First-principles data

With r2SCAN+rVV10, we obtain for AuBa2P in R-3m an electron mass (in the ab plane) of 0.37 m_e and an electron mass (along c) of 0.31 m_e. Calculations on PuNpNa2N4 in P2/m with r2SCAN shifted to the HSE06 gap yield a theoretical onset above band gap of 0.12 eV, an onset of direct absorption at 10 per μm of 1.62 eV, a direct absorption at 589 nm of 13 per μm and an efficiency of an ideal solar cell 0.5 μm thick by direct absorption of 29.6 %. Calculations on P-4m2 InGaSb2(112) [zincblende (110)] on I-42d AgInTe2(110), fit 2 with r2SCAN+rVV10 yield a work of separation of 0.94 J/m², a shortest distance across of 2.68 Å and an interface dipole of -0.17 eV. Calculations on Al_Si in HfCo2Si2 in I4/mmm (1 in 10) with OFR2 yield a density of states within about 0.4 eV of the Fermi level of 0.528 states/eV per atom. Calculations on RuK2ClBr5 in I4mm with DFT (PBEsol) yield a formation energy of -1.12 eV per atom. Calculations on the (010) surface plane of Mn2Na3SbO6 in C2/m (top layer NaMn, then 2 O, from the bulk band edges) with HSE06 hybrid DFT yield a surface ionization energy of 4.45 eV. With r2SCAN meta-GGA, we obtain for RuFe3Zr2 in P63/mmc a permittivity at 633 nm (ε1) of -0.97 and a permittivity at 633 nm (ε2) of 31. With r2SCAN+U shifted to the HSE06 gap, we obtain for VMgBO4 in Cmcm a refractive index at 589 nm (along a) of 1.86, a refractive index at 589 nm (along b) of 2.06 and a refractive index at 589 nm (along c) of 1.91. With r2SCAN with HSE06 band edges, we obtain for Mg_Na in Na2Ca3B5O18S2H2Cl in C2/c a unpaired electrons (charge +1) of 0.00, a unpaired electrons (charge 0) of 1 and a unpaired electrons (charge -1) of 0.00. With r2SCAN+rVV10 shifted to the HSE06 gap, we obtain for ZrNp3Tl3S8 in R-3m a theoretical onset above band gap of 0.09 eV, an onset of direct absorption at 10 per μm of 1.73 eV, a direct absorption at 589 nm of 23 per μm and an efficiency of an ideal solar cell 0.5 μm thick by direct absorption of 25.2 %. Calculations on Na2PO2N in Cmc21 with r2SCAN meta-GGA yield a field gradient Vzz (Na) of 0.54 ×10²¹ V/m², a field gradient's asymmetry (Na) of 0.31, a quadrupole coupling size (Na) of 1.35 MHz, a highest NQR line (Na) of 0.688 MHz, a field gradient Vzz (P) of -0.61 ×10²¹ V/m² and a field gradient's asymmetry (P) of 0.97. With r2SCAN with HSE06 band edges, we obtain for N_Te in GaCuTeS in Cc (in the growth that favours it most) a formation energy with Fermi level at valence band top (charge 0) of 2.92 eV and a formation energy with Fermi level at valence band top (charge -1) of 2.96 eV. With r2SCAN+SOC, we obtain for C4H7NO5 in P212121 a r2SCAN gap with the coupling of 4.87 eV. With r2SCAN+rVV10, from the Fermi surface, we obtain for In4Sn in R-3m a mean plasma frequency of 9.56 eV. Calculations on RuHfSi in Pnma with DFT (PBEsol) (remark: doubtful: the average over energy may be far from the value at the Fermi level itself, and can even change the other way) yield a density of states within about 0.4 eV of the Fermi level of 0.460 states/eV per atom. Calculations on a-Ga0.17As0.23Se0.6 with r2SCAN+rVV10 (remark: a learned potential made the glass) yield a density of 4.534 g/cm³, a Young's modulus of 22.042 GPa, a mean coordination of 2.723, a mean bond length of 2.425 Å and a formation energy of -0.260 eV/atom.